[r²SCAN] rhombohedral F12Ga3Rb2Tl (R-3m): me* (∥ ab) = 1.0 mₑ, effective electron mass in the c direction = 37 mₑ
[r2SCAN+rVV10] orthorhombic CsEuS4Si (P2_12_12_1): electron effective mass along a = 7.6 mₑ, electron effective mass along [010] = 15 mₑ
[r²SCAN] B-type Sc2O3 (C2/m): me* (11° from [100]) = 1.9 mₑ, electron effective mass along [010] = 4.2 mₑ, electron effective mass in a direction tilted 11 degrees from the perpendicular to the ab plane = 5.1 mₑ
[r²SCAN] RbScCr2O8 (C2/m): electron effective mass along [010] = 1.1 mₑ, conduction-band effective mass along the bc-plane normal = 1.6 mₑ, effective electron mass in the c direction = 8.5 mₑ
[r2SCAN+rVV10] orthorhombic ordered CdTe0.75S0.25 (Pmm2): electron effective mass along a = 0.11 mₑ, effective electron mass in the c direction = 0.11 mₑ, electron effective mass along [010] = 0.11 mₑ
[r²SCAN] orthorhombic CsH5N2 (Pnma): electron effective mass along [010] = 0.41 mₑ, electron effective mass along a = 0.42 mₑ, effective electron mass in the c direction = 0.49 mₑ
[r²SCAN] hexagonal CuGeS7Sm3 (P6_3): me* (∥ ab) = 0.88 mₑ, effective electron mass in the c direction = 0.69 mₑ
[r2SCAN+rVV10] rhombohedral Br2HPr (R3m): me* (∥ ab) = 1.8 mₑ, effective electron mass in the c direction = 1.5 mₑ
[r2SCAN+rVV10] C9H8N2O7 (Fdd2): effective electron mass in the c direction = 9.2 mₑ, electron effective mass along a = 12 mₑ, electron effective mass along [010] = 13 mₑ
[r2SCAN+rVV10] trigonal Br6InRbSn (P312): me* (∥ ab) = 0.97 mₑ, effective electron mass in the c direction = 0.71 mₑ
[r2SCAN+rVV10] Cs2K5O2Cl3 (I4/mmm): me* (∥ ab) = 0.44 mₑ, effective electron mass in the c direction = 0.51 mₑ
[r2SCAN+U] Fe2O(PO4) (Pnma): electron effective mass along [010] = 17 mₑ
[r²SCAN] monoclinic F5KSn (C2/c): effective electron mass in the c direction = 0.68 mₑ, electron effective mass along [010] = 0.92 mₑ, conduction-band effective mass along the bc-plane normal = 0.93 mₑ
[r2SCAN+rVV10] trigonal At2Ce2Pb (P-3m1): me* (∥ ab) = 0.38 mₑ, effective electron mass in the c direction = 0.98 mₑ
[r²SCAN] orthorhombic CuOScSe (P222_1): effective electron mass in the c direction = 0.78 mₑ, electron effective mass along a = 0.95 mₑ, electron effective mass along [010] = 2.4 mₑ
[r2SCAN+rVV10] tetragonal LiNaPo (P4/nmm): me* (∥ ab) = 0.15 mₑ, effective electron mass in the c direction = 0.16 mₑ